First-principles data

Within DFT-r2SCAN, monoclinic V₅NbO₁₅ (Cm) is found to have a net magnetic moment of 0.00 μB per formula unit.

Within DFT-r2SCAN, rhombohedral W₃Ta₅In₄K₄O₂₄ (R3m) (remark: the magnetic order is undecided) is found to have a net magnetic moment of 1.85 μB per formula unit.

Within r2SCAN+rVV10, tetragonal BiSrO₂Cl (I4mm) is found to have a net magnetic moment of 0.00 μB per formula unit.

Within r2SCAN+rVV10, tetragonal Al₄SiS₄ (I4̄) is found to have a net magnetic moment of 0.00 μB per formula unit.

monoclinic CdAg₃Cl₈ (C2/m) was studied in r2SCAN+rVV10, where its net magnetic moment equals 0.00 μB per formula unit.

Within DFT-PBE, tetragonal Co₂Fe₃ (P4/mmm) is found to have a net magnetic moment of 11.48 μB per formula unit.

Within r2SCAN+rVV10, PdTa2O7 (P21/c) is found to have a net magnetic moment of 0.00 μB per formula unit.

Within PBE+U, Ag2NiF5 (C2/c) is found to have a net magnetic moment of 0.00 μB per formula unit.

Within DFT-r2SCAN, CoNiAl4O8 (F-43m) (remark: not the ground state) is found to have a net magnetic moment of 5.00 μB per formula unit.

rhombohedral RhFeLa₂O₆ (R3̄) was studied in r2SCAN+U, where its net magnetic moment equals 0.00 μB per formula unit.

Within r2SCAN+rVV10, cubic Be₂CuNi (Fm3̄m) is found to have a net magnetic moment of 0.00 μB per formula unit.

Within DFT-r2SCAN, Sr2CuSn6 (Amm2) is found to have a net magnetic moment of 0.00 μB per formula unit.

Within DFT-r2SCAN, orthorhombic TmHO (Pnma) (remark: 4f moments left out) is found to have a net magnetic moment of 0.00 μB per formula unit.

trigonal Fe₆CN₂ (P3̄1m) was studied in DFT-PBEsol (remark: another spin order may be lower), where its net magnetic moment equals 8.49 μB per formula unit.

Within DFT-PBEsol, tetragonal GeV₂C₂Sn (I4̄m2) (remark: another spin order may be lower) is found to have a net magnetic moment of 3.18 μB per formula unit.

Within DFT-r2SCAN, tetragonal Ga₂TaHf₂ (P4/mbm) is found to have a net magnetic moment of 0.00 μB per formula unit.

Within r2SCAN+rVV10, tetragonal Zn₅O₁₀P₂ (I4̄2d) is found to have a net magnetic moment of 0.00 μB per formula unit.

tetragonal TaFeSn₂O₆ (P4/mmm) was studied in DFT-PBE (remark: not the ground state), where its net magnetic moment equals 4.0 μB per formula unit.

Within DFT-r2SCAN, monoclinic Ca₂OBr₂ (P2₁/c) is found to have a net magnetic moment of 0.00 μB per formula unit.

Within DFT-PBE, trigonal SnVS₂Se₂ (P3m1) (remark: another spin order may be lower) is found to have a net magnetic moment of 1.06 μB per formula unit.

Within DFT-PBE, cubic iron dioxide (FeO₂) (Fd3̄m) (remark: another spin order may be lower) is found to have a net magnetic moment of 2.00 μB per formula unit.

Within DFT-r2SCAN, cubic PaFrO₃ (Pm3̄m) is found to have a net magnetic moment of 0.00 μB per formula unit.

orthorhombic NbBF₈ (Fmm2) was studied in DFT-r2SCAN, where its net magnetic moment equals 0.00 μB per formula unit.

rhombohedral Zr₆H₇ (R3m) was studied in DFT-r2SCAN, where its net magnetic moment equals 1.01 μB per formula unit.